Compound, Space group, Case, Theory, Remark, Result
H₆O₂ICl, #160, -, HSE06+BSE, -, binding energy of the lowest direct exciton 0.753 eV; energy of the lowest bright exciton 4.901 eV; refractive index at 589 nm with excitons 1.799
copper magnesium platinum oxide (CuMgPt₂O₆), #65, -, r2SCAN shifted to the HSE06 gap, -, refractive index at 589 nm (along a) 2.59; refractive index at 589 nm (along b) 2.72; refractive index at 589 nm (along c) 2.72
Ni-Pd-Pt compound NiPd₆Pt₂, #12, -, r²SCAN, -, "sizes of spin moments (with spin-orbit coupling, Ni) 1.24 μB; sizes of spin moments (with spin-orbit coupling, Pd) 0.25 μB; sizes of spin moments (with spin-orbit coupling, Pt) 0.30 μB; net spin moment (with spin-orbit coupling) 3.21 μB per formula unit"
nickel antimonide (Ni₈Sb), #139, -, r2SCAN + spin-orbit coupling, -, magnetic anisotropy constant -0.56 MJ/m³; magnetic anisotropy energy -0.045 meV per magnetic atom; spin magnetisation 0.42 T
Sc-Ga compound Sc₂Ga, #194, -, r²SCAN, -, interband ε2 (3 eV) 12; interband ε2 (5 eV) 6.3
C₁₂H₁₄Br₂N₂Zn, #15, -, r2SCAN+rVV10, -, "electrons per atom (filled shells, N 2p) 4.1; band centre from the valence band top (filled shells, N 2p) -6.13 eV; electrons per atom (filled shells, H 1s) 0.6; band centre from the valence band top (filled shells, H 1s) -5.82 eV; electrons per atom (filled shells, Zn 3d) 10; band centre from the valence band top (filled shells, Zn 3d) -5.61 eV"
barium iridium oxide (BaIr₂O₆), #146, -, r²SCAN, -, volume 15.5 Å³/atom
TaNiIrZn, F-43m, -, r²SCAN, -, net magnetic moment 0.00 μB/atom
Ge₂SiO₆, #15, -, r²SCAN, without LO-TO splitting, highest zone-center phonon frequency 1060 cm-1
Cs₂LiSbBr₆, #225, -, r2SCAN+rVV10, -, energy above hull 8 meV/atom; cohesive energy 2.98 eV/atom; density 4.38 g/cm³; formation energy with spin-orbit coupling -1.483 eV/atom
ScPd/O-terminated diamond(100) interface, -, -, r2SCAN with HSE06 band edges, this method failed its lab check, electron barrier 3.15 eV; hole barrier 2.15 eV
shortite Na₂Ca₂(CO₃)₃, -, absolute temperature 300 K, r²SCAN, -, lattice thermal conductivity within one 100 nm grain (b) 1.6 W/(m K); lattice thermal conductivity within one 100 nm grain (c) 1.3 W/(m K)